Computed values

Q: What does SevenNet-l3i5 (machine-learned potential) give for NiFe3Co4 in P-6m2, no. 187?
A: The cell volume V (8 atoms) is 90.12 Å³.

Q: What does DFT (PBE) give for SnSi3 in Fmm2, no. 42?
A: The unit cell volume is 403.8 Å³, the number of atoms in the cell is 16 and the volume per atom is 25.24 Å³.

Task: estimate the DFT (r2SCAN) result for Ti6KO12 in I4/m, no. 87.
Answer: unit cell volume 918.8 Å³ and number of formula units Z 4

Task: estimate the HSE03 result for phi-In2Ag in I4/mcm, no. 140.
Answer: unit cell volume 274.4 Å³ and number of atoms in the cell 12

Task: estimate the DFT (PBEsol) result for TiTa2C2 in Immm (remark: doubtful: it relaxed to a cell whose proportions differ from the given one's by over 8%).
Answer: unit-cell volume (Z = 2) 124.8 Å³ and volume per atom 12.48 Å³

Task: estimate the DFT (PBEsol) result for SnGe3 in I-42d, no. 122.
Answer: unit cell volume (16 atoms) 408.3 Å³

Task: estimate the DFT (r2SCAN) result for Ga3Pd2 in C2/m, no. 12.
Answer: unit-cell volume 162.4 Å³ and number of atoms in the cell 10

Task: estimate the DFT (r2SCAN) result for HfPtSn in F-43m.
Answer: unit cell volume 255.4 Å³ and number of atoms in the cell 12

Task: estimate the DFT (r2SCAN) result for platinum monosulfide (PtS) in P42/m, no. 84.
Answer: unit-cell volume (Z = 8) 275.3 Å³

Task: estimate the CAM-B3LYP result for Sr2AgAuO4 in C2/m.
Answer: volume of the unit cell (Z = 2) 252.8 Å³

Task: estimate the DFT (r2SCAN) result for LuSi2NbO8 in I-4m2.
Answer: cell volume 260.2 Å³, number of formula units Z 2 and volume per atom 10.84 Å³

Task: estimate the rVV10 result for GeSb2S2Te2 in R3m, no. 160.
Answer: cell volume V (hexagonal axes) 586.6 Å³ and number of atoms in the cell 21

Q: What does r²SCAN+rVV10 give for tetragonal InTe in I4/mcm?
A: The conventional cell volume (16 atoms) is 512.8 Å³.

Task: estimate the r²SCAN+D3(BJ) result for Ag2HfI6 in R-3.
Answer: conventional cell volume (hexagonal axes, 27 atoms) 949.5 Å³

Task: estimate the DFT (r2SCAN) result for La5Si2 in C2/c, no. 15.
Answer: volume of the unit cell (28 atoms) 899.9 Å³

Task: estimate the HSE12 result for Cd3HgSTe3 in P3m1, no. 156.
Answer: cell volume 260.5 Å³, number of formula units Z 1 and volume per atom 32.56 Å³

Task: estimate the PET-OMat-S+D3(BJ) (machine-learned potential) result for K5PH2 in P4/mmm.
Answer: cell volume V 254.8 Å³ and number of formula units Z 1

Task: estimate the r²SCAN+rVV10 result for Bi2TlKTe4 in R-3m, no. 166.
Answer: unit cell volume (hexagonal axes) 853.4 Å³, number of formula units Z 3 and volume per atom 35.56 Å³

Q: What does HISS give for AlRh2Si2 in P-3m1, no. 164?
A: The volume of the conventional unit cell (5 atoms) is 70.11 Å³.

Task: estimate the DFT (r2SCAN) result for Ga9Co2Sr in P6/mmm, no. 191.
Answer: unit cell volume 205.0 Å³ and number of formula units Z 1

Task: estimate the rVV10 result for Ge2Sb4SeTe7 in Cm, no. 8.
Answer: unit cell volume 898.7 Å³ and number of formula units Z 2

Task: estimate the DFT (r2SCAN) result for InCr2Sc6S3 in C2/m, no. 12 (remark: not the ground state).
Answer: unit-cell volume (Z = 2) 486.3 Å³

Task: estimate the DFT (r2SCAN) result for Ni4Pd3Mn in Immm, no. 71.
Answer: volume of the unit cell (16 atoms) 204.5 Å³

Task: estimate the PBE+D3(BJ) result for AlB3N2P2 in P21/m.
Answer: unit-cell volume (16 atoms) 205.3 Å³

Q: What does DFT (PBE) give for magnesium dichloride (MgCl2) in P42/mnm, no. 136?
A: The unit-cell volume is 134.7 Å³, the number of atoms in the cell is 6 and the volume per atom is 22.45 Å³.

Task: estimate the DFT (PBEsol) result for In4Tl2KRbTe4 in C2/m, no. 12.
Answer: unit cell volume (24 atoms) 785.1 Å³

Task: estimate the DFT (r2SCAN) result for Cu3PS4 in Pmn21.
Answer: conventional cell volume (16 atoms) 273.9 Å³

Q: What does r²SCAN+U give for MoAgO2F4 in P2/m, no. 10?
A: The unit cell volume is 266.6 Å³ and the number of atoms in the cell is 16.

Task: estimate the DFT (r2SCAN) result for AlAuPt2 in P4/mmm, no. 123.
Answer: volume of the unit cell 61.24 Å³ and number of atoms in the cell 4

Task: estimate the DFT (PBE) result for Zr3Co4Ge6 in I4/mmm, no. 139.
Answer: volume of the conventional unit cell (26 atoms) 407.4 Å³ and volume per atom 15.67 Å³

Q: What does revTPSS give for TiTaCr4 in F-43m?
A: The unit-cell volume (Z = 4) is 316.2 Å³ and the volume per atom is 13.17 Å³.

Q: What does DFT (r2SCAN) give for AgGaTe2 in Amm2?
A: The unit cell volume is 997.4 Å³, the number of atoms in the cell is 32 and the volume per atom is 31.17 Å³.